{"compound": "BBr2Zr2", "space_group": "R-3m", "method": "DFT (r2SCAN)", "plasma energy ħω_p (r2SCAN) [eV]": 3.50, "r2SCAN resistivity of a square wire of width 8 nm at 300 K [uOhm cm]": 34.8, "electron-phonon resistivity at 77 K in the Ziman approximation [uOhm cm]": 3.88, "τ_Drude (300 K, r2SCAN) [fs]": 12.2, "phonon-limited temperature coefficient of resistivity α (r2SCAN, 300 K) [% per K]": 0.418, "maximum-to-minimum directional resistivity ratio from the r²SCAN functional": 83.74}
{"compound": "Hf2OZr", "space_group": "Cc", "method": "DFT (r2SCAN)", "plasma energy ħω_p (r2SCAN) [eV]": 2.10, "r2SCAN resistivity of a square wire of width 8 nm at 300 K [uOhm cm]": 52.3, "Ziman resistivity ρe-ph at T = 77 K (r²SCAN) [uOhm cm]": 8.57, "τ_Drude (300 K, r2SCAN) [fs]": 20.5, "phonon-limited temperature coefficient of resistivity α (r2SCAN, 300 K) [% per K]": 0.369, "maximum-to-minimum directional resistivity ratio from the r²SCAN functional": 2.42}
{"compound": "Cu4Ge2Sn2Tb3", "space_group": "Immm", "method": "DFT (r2SCAN)", "plasma energy ħω_p (r2SCAN) [eV]": 3.15, "r2SCAN resistivity of a square wire of width 8 nm at 300 K [uOhm cm]": 27.5, "Ziman resistivity ρe-ph at T = 77 K (r²SCAN) [uOhm cm]": 3.72, "τ_Drude (300 K, r2SCAN) [fs]": 23.9, "phonon-limited temperature coefficient of resistivity α (r2SCAN, 300 K) [% per K]": 0.353, "electrical resistivity anisotropy ratio (max/min)": 2.80}